DFT results

[DFT-r2SCAN] SrBi2O6 in P-31m, (10-11) surface, ending in O over O and Bi: E_surf = 0.78 J m⁻²
[DFT-HSE06] amorphous Hf33.33O66.67, Cl(O) center, avg. over sites (remark: this method failed its lab check; a learned potential made the glass; only 3 of 6 sites gave a value): effective electron–electron correlation energy U (charge state 0) = -0.08 eV
[r2SCAN+rVV10 shifted to the HSE06 gap] AlGeSe3 in P-31m: computed E_onset − Eg = 0.46 eV, E_onset (direct absorption, α = 10/μm) = 2.82 eV, direct contribution to the absorption coefficient at 589 nm = 0.00 per μm, ideal solar cell efficiency for a 0.5 μm thick absorber with direct absorption only = 9.2 %
[DFT-PBEsol] Cd3HgTe4 in R3m, +2.25% uniaxial strain along [1-100] (remark: doubtful: the gap is so narrow that the bands may be crossed or inverted): computed direct band gap = 0.056 eV; vs experiment: Cd0.75Hg0.25Te (alloy, F-43m): optical gap 1.15 eV (film, electrodeposited as x = 0.72, annealed at 300 C with Hg loss, optical absorption)
[MACE-MPA-0 (machine-learned potential)] Hf3Nb3Si2 in R32, 1 + 1 superlattice: mean atomic volume = 17.5 Å^3/atom
[r2SCAN + SOC] AlNb3(PO4)6 in R3, No. 146, free carriers (electrons) (remark: The electrons are so heavy that they may hop rather than move in bands, which the calculation assumes): Seebeck coefficient at 300 K and a carrier concentration of 1e+18 cm⁻³ = -709 μV/K, Seebeck coefficient at 300 K and a carrier concentration of 1e+19 cm⁻³ = -511 μV/K, Seebeck coefficient at 300 K and a carrier concentration of 1e+20 cm⁻³ = -313 μV/K, Seebeck coefficient at 300 K and a carrier concentration of 1e+21 cm⁻³ = -121 μV/K
[DFT-HSE06] Sr2AcYO4I2 in Amm2, No. 38 (remark: doubtful: the cell and its end members may not have kept one structure): enthalpy of mixing ΔH_mix from the I4mm end members SrAcO2I and SrYO2I = -4.851 meV atom⁻¹
[DFT-r2SCAN] La3Cu2Zn in P4/mmm, No. 123: shear modulus = 22.4 GPa, Young's modulus E = 59.1 GPa, Poisson coefficient = 0.32, mass density = 6.75 g/cc, bulk modulus = 54.1 GPa, elastic anisotropy (universal index) = 0.14
[DFT-PBEsol] TiNb2VN4 in Pmm2, No. 25: ρ(300 K) = 26.7 μΩ-cm
[r2SCAN+rVV10] MgGeTe2 in R-3m: me* = 0.21 m_e
[DFT-HSE06] LiGeF5 in C2/c, No. 15: computed band gap = 8.10 eV
[r2SCAN+rVV10] (10-10)-oriented Ba2CaB2N4 surface in R-3m, No. 166 (remark: may be polar): E_surf = 1.15 J m⁻²
[r2SCAN+rVV10] K2TlVSe4 in I-42m, No. 121: in-plane electron effective mass m*ab = 1.7 m_e, me* along c = 1.1 m_e
[r2SCAN with HSE06 band edges] Y2WO6 in P212121, No. 19, Nb(W) center: emission bandwidth at 300 K for electron capture by a center of charge 0 = 0.71 eV
[DFT-r2SCAN] AlGaTeSSe in Pc, No. 7, +3.38% shear deformation between [100] and [010]: hole conductivity effective mass (directional harmonic mean) = 0.553 m_e, E(ε) − E(0) = 2.671 meV atom⁻¹, shear stress = 0.879 GPa
[DFT-r2SCAN] Sr5SnSi2 in I4/mcm, No. 140: intensity reflection coefficient at 450 nm = 50 %, intensity reflection coefficient at 550 nm = 44 %, intensity reflection coefficient at 633 nm = 44 %, intensity reflection coefficient at 650 nm = 42 %